DFT results

Q: What does PBEsol give for AuCu3-type ThSn$_{3}$?
A: The conventional cell volume is 103.2 Å³ and the number of formula units Z is 1.

Q: What does r2SCAN give for MgNbCu4 in F-43m?
A: The conventional cell volume is 327.8 Å³ and the number of atoms in the cell is 24.

Task: estimate the r2SCAN result for 2H-GaSb.
Answer: conventional cell volume 115.2 Å³ and number of formula units Z 2

Q: What does PET-MAD-S 1.6+D3(BJ) (machine-learned potential) give for SnSSe in P3m1?
A: The conventional cell volume (Z = 3) is 219.8 Å³ and the volume per atom is 24.42 Å³.

Q: What does HSE06 give for Mg2SeTe in R-3m?
A: The conventional cell volume (hexagonal axes) is 278.3 Å³, the number of atoms in the cell is 12 and the volume per atom is 23.19 Å³.

Task: estimate the WC result for cubic barium strontium titanium oxide BaSrTi$_{2}$O$_{6}$ in Fm-3m, #225.
Answer: conventional cell volume (40 atoms) 490.2 Å³

Q: What does PBEsol+D3 give for monoclinic C$_{6}$H$_{8}$N$_{2}$Se$_{2}$ in P2$_{1}$/c, #14?
A: The conventional cell volume is 379.3 Å³ and the number of atoms in the cell is 36.

Q: What does HSE06 give for tetragonal potassium sodium niobium oxide KNaNb$_{2}$O$_{6}$ in P4/mmm, #123?
A: The conventional cell volume is 123.7 Å³ and the number of atoms in the cell is 10.

Q: What does r²SCAN+D3 give for orthorhombic LuO(NO$_{3}$) in Aem2, #39?
A: The conventional cell volume is 282.2 Å³ and the number of atoms in the cell is 24.

Q: What does MACE-MPA-0 (machine-learned potential) give for cubic Al$_{2}$AsSb in F-43m, #216?
A: The conventional cell volume is 1688 Å³ and the number of formula units Z is 16.

Task: estimate the r2SCAN result for hexagonal Cs$_{2}$TcO$_{3}$F$_{3}$ in P6$_{3}$mc, #186.
Answer: conventional cell volume (Z = 2) 355.9 Å³

Task: estimate the r2SCAN result for Ba2La2CoTe2O12 in R-3.
Answer: conventional cell volume (hexagonal axes) 783.8 Å³ and number of atoms in the cell 57

Task: estimate the PBE result for tetragonal Dy$_{2}$O$_{2}$Te in I4/mmm, #139.
Answer: conventional cell volume (Z = 2) 193.7 Å³ and volume per atom 19.37 Å³

Task: estimate the r2SCAN result for tetragonal intermetallic FeCoAu$_{2}$ in I4/mmm, #139.
Answer: conventional cell volume 118.5 Å³, number of atoms in the cell 8 and volume per atom 14.81 Å³

Q: What does r²SCAN+D3(BJ) give for trigonal Zr$_{2}$S$_{2}$SeTe in P3m1, #156?
A: The conventional cell volume (6 atoms) is 152.0 Å³.

Task: estimate the PBE result for cubic manganese ruthenium silicide MnRu$_{4}$Si$_{3}$ in Im-3m, #229.
Answer: conventional cell volume 203.2 Å³ and number of formula units Z 2